Simulation summary

TiRh$_5$Ir$_4$ [C2/m] / DFT (r2SCAN) / magnetic moment per formula unit: 0.00 μB
CuSnO$_2$ [Pmm2] / rev-vdW-DF2 / total spin moment: 0.30 μB/formula unit
TaW6Ir [P4/nmm] / DFT (r2SCAN) / total magnetic moment per formula unit: 0.00 μB
PbMoF6 [R-3] / optB86b-vdW / total magnetic moment: 2.0 μB per formula unit
CdIn$_4$As$_4$Se [Cm] / r2SCAN+rVV10 / magnetic moment: 0.00 μB per formula unit
Nb$_2$Mo$_2$Se$_5$Te$_3$ [P3m1] / DFT (LDA) / net magnetic moment: 0.00 μB per formula unit
Fe$_3$Ni$_2$ [R$\bar{3}$m] / DFT-PBE / total magnetization per formula unit: 9.13 Bohr magnetons
Re$_7$Ir [P$\bar{6}$m2] / DFT (r2SCAN) / magnetic moment: 0.00 μB per formula unit
CuAuCdO [Pmma] / DFT (r2SCAN) / total spin moment: 0.00 μB per formula unit
Mn$_2$AuC [R$\bar{3}$m] / HSE03 (remark: other calculations of this phase find no net moment) / total spin moment: 5.85 μB per formula unit
Co$_4$IrGa$_5$ [P4/mmm] / DFT (r2SCAN) / total magnetic moment per formula unit: 0.00 μB
PdAu$_{17}$Al$_{36}$ [P4/mmm] / DFT (r2SCAN) / total magnetic moment: 0.00 μB/formula unit
Al$_4$SiC$_4$ [P6$_3$mc] / vdW-DF-cx / total magnetic moment: 0.00 μB per formula unit
Mg$_8$Ni$_7$RuRh$_8$In$_8$ [I$\bar{4}$m2] / DFT (r2SCAN) / magnetic moment per formula unit: 0.00 μB
FeAu$_3$In$_{20}$Se$_{32}$ [C2] / r2SCAN+rVV10 (remark: the magnetic order is undecided) / total magnetic moment: 3.34 μB per formula unit
Pd$_4$NiCu$_3$ [P4/mmm] / hybrid DFT (HSE06) (remark: other calculations of this phase find no net moment) / total magnetic moment: 1.67 μB per formula unit
Cu2Pd3F10 [P21/c] / DFT (r2SCAN) / total spin moment per formula unit: 0.00 μB
Na$_3$Fe$_2$CoAs$_3$ [Pmmn] / DFT (r2SCAN) / total magnetic moment: 0.00 μB per formula unit
BiMg2O2(PO4) [Cmcm] / DFT (r2SCAN) / net moment: 0.00 μB/formula unit
Fe$_4$N (tetrairon mononitride) [Pm$\bar{3}$m] / revPBE / magnetic moment per formula unit: 8.77 μB
Li$_4$O$_3$ [R$\bar{3}$m] / DFT (r2SCAN) / total spin moment: 0.00 μB per formula unit
double perovskite Sr$_2$LuTaO$_6$ / DFT-PBE / net moment: 0.00 μB/formula unit
MgMnIn$_4$S$_8$ [R3m] / DFT (r2SCAN) / total magnetic moment: 0.00 μB per formula unit
Sr2ZnCoO2S2 [P3m1] / DFT (r2SCAN) / total magnetization per formula unit: 0.00 Bohr magnetons